DFT results

[DFT (r2SCAN)] Mg3Rh2CuIn3 in No. 189: conventional cell volume = 160.0 Å³, number of formula units Z = 1
[HISS+SOC] GeSiC in Cm: conventional cell volume (12 atoms) = 166.8 Å³
[DFT-PBEsol] Ta2WAl in No. 225: cell volume V (Z = 4) = 264.2 Å³, volume per atom = 16.52 Å³
[PET-OMat-S (machine-learned potential)] In6AlSb5As2 in No. 160: volume of the unit cell (hexagonal axes) = 1410 Å³, number of atoms in the cell = 42